Simulation summary

formula; symmetry; lab value; functional; result
CaLaNi4Sn2; P-6m2; -; DFT-r2SCAN; "energy above hull 62 meV/atom; cohesive energy 4.29 eV/atom; states at Fermi level 0.62 per eV per atom; unenhanced Sommerfeld coefficient 11.68 mJ/(mol K²); density 6.80 g/cm³; formation energy with spin-orbit coupling -0.397 eV/atom"
Ni5InP; P4/mmm; -; DFT-r2SCAN; "energy above hull 0.0 meV/atom; cohesive energy 4.48 eV/atom; states at Fermi level 0.20 per eV per atom; unenhanced Sommerfeld coefficient 3.29 mJ/(mol K²); density 8.59 g/cm³"
ErCo6Ge6; P6/mmm; -; DFT-r2SCAN; "energy above hull 67 meV/atom; states at Fermi level 0.23 per eV per atom; unenhanced Sommerfeld coefficient 7.2 mJ/(mol K²); density 9.24 g/cm³; net moment without 4f moments 0.00 μB per formula unit"
VP4; C2/c; -; DFT-r2SCAN; "energy above hull 21 meV/atom; cohesive energy 4.07 eV/atom; states at Fermi level 0.24 per eV per atom; unenhanced Sommerfeld coefficient 2.90 mJ/(mol K²); density 3.56 g/cm³"
La2AgBi; P4/mmm; -; r2SCAN+rVV10; "energy above hull 112 meV/atom; cohesive energy 4.21 eV/atom; states at Fermi level 0.63 per eV per atom; unenhanced Sommerfeld coefficient 5.92 mJ/(mol K²); density 8.29 g/cm³; formation energy with spin-orbit coupling -0.658 eV/atom"
CeRuGeSi; P21/m; -; DFT-r2SCAN; "energy above hull 0.0 meV/atom; cohesive energy 5.59 eV/atom; states at Fermi level 0.52 per eV per atom; unenhanced Sommerfeld coefficient 4.92 mJ/(mol K²); density 7.42 g/cm³"
TiZn4; Imma; -; DFT-r2SCAN; "energy above hull 21 meV/atom; cohesive energy 2.28 eV/atom; states at Fermi level 0.53 per eV per atom; unenhanced Sommerfeld coefficient 6.25 mJ/(mol K²); density 7.05 g/cm³"
Sc6CoSe2; P-62m; -; DFT-r2SCAN; "energy above hull 61 meV/atom; cohesive energy 4.60 eV/atom; states at Fermi level 0.55 per eV per atom; unenhanced Sommerfeld coefficient 11.61 mJ/(mol K²); density 4.58 g/cm³"
Y2Al; P6_3/mmc; Y2Al (Pnma): density = 4.344 g/cm³ (X-ray density); DFT-r2SCAN; "energy above hull 14 meV/atom; cohesive energy 4.27 eV/atom; states at Fermi level 1.05 per eV per atom; unenhanced Sommerfeld coefficient 7.44 mJ/(mol K²); density 4.25 g/cm³"
Pd3AuSb; C2/c; -; DFT-r2SCAN; "energy above hull 76 meV/atom; cohesive energy 3.93 eV/atom; states at Fermi level 0.46 per eV per atom; unenhanced Sommerfeld coefficient 5.40 mJ/(mol K²); density 12.67 g/cm³; formation energy with spin-orbit coupling -0.272 eV/atom"
Ba3Sr2Mg2Au4; P-3m1; -; r2SCAN+rVV10; "energy above hull 89 meV/atom; cohesive energy 3.20 eV/atom; states at Fermi level 0.59 per eV per atom; unenhanced Sommerfeld coefficient 15.4 mJ/(mol K²); density 6.24 g/cm³; formation energy with spin-orbit coupling -0.529 eV/atom"
BaSr8Ca3; P-31m; -; DFT-r2SCAN; "energy above hull 21 meV/atom; cohesive energy 1.88 eV/atom; states at Fermi level 0.93 per eV per atom; unenhanced Sommerfeld coefficient 26.4 mJ/(mol K²); density 2.45 g/cm³"
LiMg3Rh2; P-3m1; -; DFT-r2SCAN; "energy above hull 22 meV/atom; cohesive energy 3.33 eV/atom; states at Fermi level 0.32 per eV per atom; unenhanced Sommerfeld coefficient 4.50 mJ/(mol K²); density 5.11 g/cm³"
La3Zn8; Immm; -; DFT-r2SCAN; "energy above hull 27 meV/atom; cohesive energy 2.50 eV/atom; states at Fermi level 0.76 per eV per atom; unenhanced Sommerfeld coefficient 19.8 mJ/(mol K²); density 6.54 g/cm³"
LaCuAuSi2; I-4m2; -; DFT-r2SCAN; "energy above hull 0.0 meV/atom; cohesive energy 4.78 eV/atom; states at Fermi level 0.26 per eV per atom; unenhanced Sommerfeld coefficient 3.05 mJ/(mol K²); density 8.26 g/cm³; formation energy with spin-orbit coupling -0.676 eV/atom"
WCrNiIr; Pmmm; -; DFT-r2SCAN; "energy above hull 101 meV/atom; cohesive energy 5.89 eV/atom; states at Fermi level 0.45 per eV per atom; unenhanced Sommerfeld coefficient 4.24 mJ/(mol K²); density 15.42 g/cm³; formation energy with spin-orbit coupling -0.080 eV/atom"
MgPdCuGa; F-43m; -; DFT-r2SCAN; "energy above hull 43 meV/atom; cohesive energy 3.56 eV/atom; states at Fermi level 0.29 per eV per atom; unenhanced Sommerfeld coefficient 2.72 mJ/(mol K²); density 7.61 g/cm³"
Sr3IrGa3; C2/m; -; DFT-r2SCAN; "energy above hull 40 meV/atom; cohesive energy 3.51 eV/atom; states at Fermi level 0.78 per eV per atom; unenhanced Sommerfeld coefficient 12.95 mJ/(mol K²); density 5.81 g/cm³; formation energy with spin-orbit coupling -0.505 eV/atom"
La2Zn5Al; Cmcm; -; DFT-r2SCAN; "energy above hull 23 meV/atom; cohesive energy 2.75 eV/atom; states at Fermi level 0.54 per eV per atom; unenhanced Sommerfeld coefficient 10.16 mJ/(mol K²); density 6.25 g/cm³"
YU3P4; Cmmm; -; DFT-r2SCAN; "energy above hull 13 meV/atom; cohesive energy 5.73 eV/atom; states at Fermi level 0.67 per eV per atom; unenhanced Sommerfeld coefficient 12.56 mJ/(mol K²); density 8.33 g/cm³; formation energy with spin-orbit coupling -1.480 eV/atom"
CuAg14In; Amm2; -; DFT-r2SCAN; "energy above hull 25 meV/atom; cohesive energy 2.89 eV/atom; states at Fermi level 0.26 per eV per atom; unenhanced Sommerfeld coefficient 9.6 mJ/(mol K²); density 10.19 g/cm³"
TiInBi; Ima2; -; DFT-r2SCAN; "energy above hull 107 meV/atom; cohesive energy 3.23 eV/atom; states at Fermi level 0.66 per eV per atom; unenhanced Sommerfeld coefficient 4.62 mJ/(mol K²); density 8.64 g/cm³; formation energy with spin-orbit coupling -0.089 eV/atom"
Ta4BC; P2/m; -; DFT-r2SCAN; "energy above hull 85 meV/atom; cohesive energy 8.18 eV/atom; states at Fermi level 0.51 per eV per atom; unenhanced Sommerfeld coefficient 7.20 mJ/(mol K²); density 14.59 g/cm³; formation energy with spin-orbit coupling -0.585 eV/atom"
Sc3MgRh2; P4/mmm; -; DFT-r2SCAN; "energy above hull 4 meV/atom; cohesive energy 4.84 eV/atom; states at Fermi level 0.50 per eV per atom; unenhanced Sommerfeld coefficient 7.08 mJ/(mol K²); density 5.36 g/cm³"